First-principles data

orthorhombic MgIrAs$_2$Se$_6$ (Pca2$_1$, #29) | r2SCAN+rVV10 | unit-cell volume (Z = 8): 1706 Å³ | volume per atom: 21.32 Å³
hexagonal InTe (P6$_3$/mmc, #194) | PET-OMat-S (machine-learned potential) | unit-cell volume (Z = 2): 126.1 Å³
MgAl$_2$O$_4$ spinel | MACE-MPA-0 (machine-learned potential) | unit-cell volume: 543.2 Å³ | number of atoms in the cell: 56
rhombohedral SrIF (R$\bar{3}$m, #166) | rev-vdW-DF2 | unit-cell volume (hexagonal axes): 526.1 Å³ | number of formula units Z: 6
triclinic Li$_2$NiW$_2$O$_8$ (P$\bar{1}$, #2) | r2SCAN | unit-cell volume: 133.1 Å³ | number of formula units Z: 1
tetragonal VNi$_6$Ga (P4/mmm, #123) | r2SCAN | unit-cell volume (8 atoms): 87.36 Å³
hexagonal Sb$_2$Ge$_3$O$_9$ (P6$_3$/m, #176) | MACE-MPA-0+D3(BJ) (machine-learned potential) | unit-cell volume (28 atoms): 427.8 Å³ | volume per atom: 15.28 Å³
monoclinic NbVO$_5$ (Cm, #8) | PBE | unit-cell volume: 189.0 Å³ | number of formula units Z: 2
stannite Cu$_2$ZnSnSe$_4$ | r2SCANh | unit-cell volume (Z = 2): 368.5 Å³ | volume per atom: 23.03 Å³
defect chalcopyrite MgGa$_2$Se$_4$ | MS1 | unit-cell volume: 363.3 Å³ | number of atoms in the cell: 14
rhombohedral Mg$_3$TeO$_6$ (R$\bar{3}$, #148) | MACE-MPA-0 (machine-learned potential) | unit-cell volume (hexagonal axes, 60 atoms): 682.2 Å³
hexagonal CdIn$_2$SnO$_6$ (P$\bar{6}$m2, #187) | PBE+D3(BJ) | unit-cell volume (Z = 1): 141.1 Å³
rhombohedral W$_5$Mo$_3$ (R32, #155) | r2SCAN | unit-cell volume (hexagonal axes): 385.1 Å³ | number of formula units Z: 3
triclinic Mn$_2$V$_4$O$_{13}$ (P$\bar{1}$, #2) | r2SCAN+U | unit-cell volume (Z = 1): 355.5 Å³
monoclinic SrPb$_2$CrCl$_8$ (P2/m, #10) | r2SCAN+U+rVV10 | unit-cell volume (12 atoms): 349.6 Å³
trigonal NbTiCN (P3m1, #156) | r2SCAN | unit-cell volume: 43.89 Å³ | number of formula units Z: 1